Calculated properties

Co8In in I4/mmm by r2SCAN → density of electronic states at ε<sub>F</sub> 0.59 per eV per atom
SrCsF<sub>3</sub> in Pm-3m, electron carriers by HSE06 + spin-orbit coupling → thermopower at 900 K for a doping level of 1e+18 cm⁻³ -538 μV/K, thermopower at 900 K for a doping level of 1e+19 cm⁻³ -342 μV/K, thermopower at 900 K for a doping level of 1e+20 cm⁻³ -159 μV/K
cubic NbN(100) grown on orthorhombic InI(010) by r2SCAN+rVV10 (remark: this method failed a lab check: work of separation) → ideal work of separation 0.62 J m⁻²
junction between La<sub>0.5</sub>Bi<sub>0.5</sub>Ga<sub>0.5</sub>Sc<sub>0.5</sub>O<sub>3</sub> and SrTiO<sub>3</sub>, pseudomorphic on SrTiO<sub>3</sub>(001) by a dielectric-dependent hybrid + spin-orbit coupling → band offset VBM(first layer) − VBM(second layer) 0.465 eV, theoretical bandgap of the first layer 3.793 eV, theoretical bandgap of the second layer 3.447 eV
InZnAsSe in Pmn2<sub>1</sub> by G0W0 from r2SCAN → theoretical G0W0 band gap 1.14 eV
ordered Sr<sub>0.5</sub>Ca<sub>0.5</sub>F in R-3m, at 300 K by r2SCAN → cubic force at classical thermal amplitudes (% of harmonic) 28, % of heat-carrying phonon scattering from 4ph processes 8, percentage of κ<sub>lat</sub> carried by phonon coherences 2
Ca3Mo2Si3O12 in Ia-3d by r2SCAN+U → band gap pressure coefficient 10.6 meV/GPa, theoretical band-gap deformation potential dE_g/d ln V -1.54 eV, theoretical hydrostatic deformation potential of the lowest direct gap (dE/d ln V) -1.48 eV, normalized volume derivative of the magnetic moment, (V/M)(dM/dV) 0.05, bulk modulus under hydrostatic loading 146 GPa
langasite-type HfGa<sub>5</sub>La<sub>3</sub>O<sub>14</sub> by r2SCAN → F<sub>vib</sub>(50 K) 63 meV atom⁻¹, F<sub>vib</sub>(100 K) 61 meV atom⁻¹, F<sub>vib</sub>(200 K) 50 meV atom⁻¹, F<sub>vib</sub>(298 K) 32 meV atom⁻¹, F<sub>vib</sub>(600 K) -62 meV atom⁻¹, F<sub>vib</sub>(1000 K) -242 meV atom⁻¹
MnS2 in Pmn21 by r2SCAN+rVV10 shifted to the HSE06 gap → theoretical absorption onset relative to the band gap 0.49 eV, direct absorption edge (α = 10 μm⁻¹) 1.58 eV, direct optical absorption coefficient α at λ = 589 nm 29 per μm, ideal solar cell efficiency for a 0.5 μm thick absorber with direct absorption only 17.3 %
beta-Si<sub>3</sub>N<sub>4</sub>, carbon–hydrogen complex (C<sub>Si</sub>–H<sub>i</sub>) by r2SCAN → transition level (−/+) above E<sub>v</sub> 2.22 eV, transition level (3−/−) above E<sub>v</sub> 3.92 eV
UVC2 in Pnma by r2SCAN → real part of the relative permittivity at 633 nm 6.0, imaginary part of the dielectric function at 633 nm 18
AgPt<sub>3</sub>Ba<sub>2</sub>Si<sub>4</sub> in P-4m2 by r2SCAN → electric field gradient V<sub>zz</sub> at Ba 3.46 ×10²¹ V/m², Ba quadrupolar asymmetry parameter η<sub>Q</sub> 0.64, absolute value of eQV_zz/h at the barium nucleus 19.8 MHz, highest-frequency Ba NQR line 10.5 MHz, electric field gradient V<sub>zz</sub> at Ag 4.45 ×10²¹ V/m², Ag quadrupolar asymmetry parameter η<sub>Q</sub> 0.00
RhZnCa<sub>2</sub>O<sub>6</sub> in P2<sub>1</sub>/c by r2SCAN shifted to the HSE06 gap → n(589 nm) at 8° from the b axis 2.55, n(589 nm) nearly ⊥ bc 2.82, principal refractive index at 589 nm (axis inclined 8° to c) 2.89
NiSrF<sub>5</sub> in P2<sub>1</sub>/c by r2SCAN+U → maximum spin moment within an atomic sphere 0.91 Bohr magnetons, energy of the lowest competing magnetic order relative to the lowest altermagnetic order -0.1 meV per magnetic atom
Zn<sub>9</sub>Co<sub>2</sub>Y in I4<sub>1</sub>/amd by r2SCAN → mean atomic volume 14.7 Å3/atom
Cd<sub>3</sub>SrO<sub>4</sub> in Pm-3m by r2SCAN+rVV10 → crystal density 7.32 g/cm^3, cohesive energy per atom 3.85 eV per atom
colquiriite-type CrCaLiF<sub>6</sub> by r2SCAN+U → elastic stiffness constant C<sub>11</sub> 112 GPa, elastic stiffness constant C<sub>12</sub> 47.0 GPa, elastic stiffness constant C<sub>13</sub> 54.7 GPa, elastic stiffness constant C<sub>33</sub> 99.4 GPa, elastic stiffness constant C<sub>44</sub> 49.2 GPa, elastic stiffness constant C<sub>15</sub> 15.4 GPa
ZnBa<sub>2</sub>P<sub>2</sub> in Ibam by r2SCAN+rVV10 → band gap pressure coefficient -62.2 meV/GPa, theoretical band-gap deformation potential dE_g/d ln V 2.90 eV, theoretical hydrostatic deformation potential of the lowest direct gap (dE/d ln V) 2.34 eV, bulk modulus under hydrostatic loading 46.7 GPa
AuPt<sub>2</sub> in Fd-3m by LDA → mean atomic volume 16.4 Å3/atom
Sn<sub>2</sub>FeF<sub>6</sub> in P2<sub>1</sub>/c by r2SCAN+U shifted to the HSE06 gap → n<sub>∞</sub> 1.63, high-frequency relative permittivity 2.67, n(589 nm) 1.67, optical anisotropy Δn in the long-wavelength limit 0.020, birefringence at 589 nm 0.024, Abbe no. 26
CoCs<sub>3</sub>Br<sub>5</sub> in I4/mcm by r2SCAN+U+rVV10 → conduction-band density-of-states effective mass 8.8 m_0, 300 K effective density of conduction-band states N<sub>C</sub> 6.6e+20 per cm³, gap to the next-higher conduction band in the same spin channel 0.00 eV, exchange splitting between the conduction band minima of the two spin channels 1.48 eV, effective mass of a hole (m*<sub>h</sub>) 4.2 m_0, DOS effective mass m*<sub>DOS</sub> (holes) 7.0 m_0
La<sub>2</sub>SrSe<sub>2</sub>F<sub>4</sub> in I4/mmm by PBEsol (remark: doubtful) → ε<sub>∞</sub> (isotropic average) 5.136, polarization-averaged long-wavelength refractive index 2.266
TiGaN in P3m1 by r2SCAN → crystal density 5.73 g/cm^3, decomposition energy (negative if stable) 523 meV atom⁻¹, cohesive energy per atom 4.88 eV per atom, density of states at the Fermi level 0.41 per eV per atom
W<sub>3</sub>ZrTl<sub>2</sub>O<sub>12</sub> in C2 by r2SCAN shifted to the HSE06 gap → direct absorption edge (α = 1 μm⁻¹) 4.54 eV, theoretical absorption onset relative to the band gap 0.22 eV, direct absorption edge (α = 10 μm⁻¹) 5.01 eV, direct optical absorption coefficient α at λ = 589 nm 0.00 per μm, ideal solar cell efficiency for a 0.5 μm thick absorber with direct absorption only 0.0 %